DFT results

tetragonal GeHfO4 (I41/a, No. 88) by GLLB-SC => theoretical band gap 7.02 eV
tetragonal ordered Ge0.75Si0.25 (P-4m2, No. 115), +1.5% [001] uniaxial strain by MS2 => theoretical band gap 0.61 eV
orthorhombic AlGeTi (Cmcm, No. 63) by r²SCAN => theoretical band gap 0.00 eV
tetragonal AlKO6Zr2 (P4/mmm, No. 123) by PBEsol (remark: doubtful: the gap is so narrow that the bands may be crossed or inverted) => theoretical band gap 0.04 eV
triclinic K3MnO3 (P-1, No. 2) by r²SCAN => theoretical band gap 1.67 eV
monoclinic AsBeK (C2/m, No. 12) by r²SCAN => theoretical band gap 1.98 eV
cubic Ba2GaO6Sb (Fm-3m, No. 225) by HSE06 => theoretical band gap 2.26 eV
Al2SiO5 (Pnnm), -2.25% biaxial strain in the (001) plane by HSE06@PBE => theoretical band gap 6.73 eV [experiment: unstrained Al2SiO5 (andalusite, Pnnm): band gap = 9.2 eV (300 K, normal-incidence specular reflectance)]
hexagonal NNaSn (P63mc, No. 186) by LDA => theoretical band gap 1.22 eV
trigonal B2Cd2IrRe (P-3m1, No. 164) by r2SCAN+rVV10 => theoretical band gap 0.00 eV
orthorhombic Br3CdRb (Pnma, No. 62) by r2SCAN+rVV10 => theoretical band gap 3.47 eV
monoclinic HfLu2O5 (Cm, No. 8) by HSE06 => theoretical band gap 4.74 eV